First-principles data

GGA-PBEsol predicts that monoclinic Cd2Hg2S3Te [Pc, #7] has a unit cell volume of 433.5 Å³ and a number of formula units Z of 2.

r²SCAN+rVV10 gives Mg4ZrN4 [P-43m] a volume of the unit cell (Z = 1) of 117.5 Å³ and a volume per atom of 13.06 Å³.

r²SCAN+rVV10 predicts that tetragonal CsNa2PS4 [I-42m, #121] has a volume of the conventional unit cell (Z = 2) of 426.4 Å³.

PET-OMat-S (machine-learned potential) predicts that Ta4Nb3C7 [R3m] has a volume of the unit cell (hexagonal axes, Z = 3) of 475.2 Å³ and a volume per atom of 11.32 Å³.